Simulation summary

CaHCl (001) [P4/nmm] covered by BiOF (001) [P4/nmm]; r2SCAN+rVV10; work per unit area to separate the interface into two free surfaces 0.49 J m-2; d_min (film–substrate) 2.74 Å; interfacial dipole -1.06 eV
Pt (111) [Fm-3m] covered by YbPd (111) [Pm-3m]; r2SCAN+rVV10; work per unit area to separate the interface into two free surfaces 3.57 J m-2; d_min (film–substrate) 2.70 Å
LaAlO3 (11-20) [R-3c] covered by LaZn (110) [Pm-3m]; r2SCAN+rVV10 (remark: this method failed a lab check: work of separation); work per unit area to separate the interface into two free surfaces 2.07 J m-2
TiAl (101)/polar orthorhombic hafnia-structured ZrO2 (210); r2SCAN+rVV10 (remark: this method failed a lab check: a work of adhesion's change between two substrates); reversible work per unit area to separate the interface into two free surfaces 1.94 J m-2; W_adh (upper limit 2 × metal surface energy) 1.94 J m-2; θc 93 deg
GaAs (110) [F-43m] covered by BaZrO3 (110) [Pm-3m]; r2SCAN+rVV10; work per unit area to separate the interface into two free surfaces 1.23 J m-2; d_min (film–substrate) 1.91 Å; interfacial dipole -0.966 eV
Ga7Te10 (01-12) [R32] covered by Be (0001) [P63/mmc]; r2SCAN+rVV10 (remark: this method failed a lab check: work of separation); work per unit area to separate the interface into two free surfaces 0.789 J m-2
Pr2O2S (01-11) [P-3m1] covered by Ba3Nb2O8 (01-12) [R-3m]; r2SCAN+rVV10; work per unit area to separate the interface into two free surfaces 0.80 J m-2; d_min (film–substrate) 2.46 Å; interfacial dipole -1.03 eV
double-layer InSiSe3; r2SCAN+rVV10 (remark: this method failed a lab check: work of separation); energy per unit area required to separate the layers 0.254 J m-2
MoTe2 (0001) [P63/mmc] covered by BaZrO3 (100) [Pm-3m]; r2SCAN+rVV10; work per unit area to separate the interface into two free surfaces 0.51 J m-2; d_min (film–substrate) 3.21 Å; interfacial dipole -0.04 eV
SnS2 (0001) [P-3m1] covered by GaS (0001) [P63/mmc]; r2SCAN+rVV10; work per unit area to separate the interface into two free surfaces 0.266 J m-2; d_min (film–substrate) 3.72 Å; interfacial dipole -0.0424 eV
Ti3AlC2 (0001) [P63/mmc] covered by FeSn2 (110) [I4/mcm]; r2SCAN+rVV10; work per unit area to separate the interface into two free surfaces 3.38 J m-2; d_min (film–substrate) 2.70 Å; work function difference (film minus the substrate) -0.325 eV
P-43n Ag3PO4(100) on P4/nmm NdSF(001); r2SCAN+rVV10; work per unit area to separate the interface into two free surfaces 1.31 J m-2; d_min (film–substrate) 2.31 Å; interfacial dipole -0.00384 eV
P-3m1 Ta2C(10-10) on I4/mcm Nb5Ge3(110); r2SCAN+rVV10; work per unit area to separate the interface into two free surfaces 6.36 J m-2; d_min (film–substrate) 2.05 Å; work function difference (film minus the substrate) 1.37 eV
CoAl (110)/AlF3 (11−20); r2SCAN+rVV10 (remark: this method failed a lab check: a work of adhesion's change between two substrates); reversible work per unit area to separate the interface into two free surfaces 0.35 J m-2; W_adh (upper limit 2 × metal surface energy) 0.35 J m-2; θc 150 deg
Ag2GeS3 (100) [Cmc21] covered by V3B4 (112) [Immm]; r2SCAN+rVV10 (remark: this method failed a lab check: work of separation); work per unit area to separate the interface into two free surfaces 1.42 J m-2
PbS (100) [Fm-3m] covered by Ga2O3 (100) [C2/m]; r2SCAN+rVV10; work per unit area to separate the interface into two free surfaces 0.54 J m-2; d_min (film–substrate) 2.82 Å; interfacial dipole 0.74 eV